DFT results

r²SCAN run on monoclinic BeNa2GeO4 in P21/c finished: elastic constant (C46) = -8.3 GPa
r²SCAN run on orthorhombic Ag4Y3Ge4 in Immm finished: elastic constant (C44) = 54.6 GPa, elastic constant (C55) = 44.3 GPa, elastic constant (C66) = 69.0 GPa
r²SCAN run on monoclinic CuCeS2 in P21/c finished: elastic constant (C44) = 43.4 GPa, elastic constant (C55) = 37.3 GPa, elastic constant (C66) = 49.6 GPa, elastic constant (C15) = 3.5 GPa, elastic constant (C25) = -3.9 GPa, elastic constant (C35) = -2.8 GPa
r²SCAN run on Ca4Ag2Zn in R-3m finished: elastic constant (C11) = 44.6 GPa, elastic constant (C12) = 24.9 GPa, elastic constant (C13) = 23.5 GPa, elastic constant (C33) = 46.5 GPa, elastic constant (C44) = 14.9 GPa, elastic constant (C14) = 2.3 GPa
r2SCAN+U and HSE06 run on Sr3FeSbO7 in I4mm finished: elastic constant (C11) = 259 GPa, elastic constant (C12) = 70.2 GPa, elastic constant (C13) = 75.1 GPa, elastic constant (C33) = 151 GPa, elastic constant (C44) = 62.1 GPa, elastic constant (C66) = 83.3 GPa
r²SCAN run on monoclinic SnCuPt3 in C2/c finished: elastic constant (C11) = 281 GPa, elastic constant (C12) = 177 GPa, elastic constant (C13) = 159 GPa, elastic constant (C22) = 249 GPa, elastic constant (C23) = 161 GPa, elastic constant (C33) = 302 GPa
r²SCAN run on tetragonal Cr5B2P in I4/mcm finished: elastic constant (C11) = 435 GPa, elastic constant (C12) = 78.1 GPa, elastic constant (C13) = 62.1 GPa, elastic constant (C33) = 357 GPa, elastic constant (C44) = 161 GPa, elastic constant (C66) = 151 GPa
r²SCAN run on orthorhombic PtRu5Y6 in Immm finished: elastic constant (C11) = 185 GPa, elastic constant (C12) = 77.0 GPa, elastic constant (C13) = 98.7 GPa, elastic constant (C22) = 207 GPa, elastic constant (C23) = 76.8 GPa, elastic constant (C33) = 186 GPa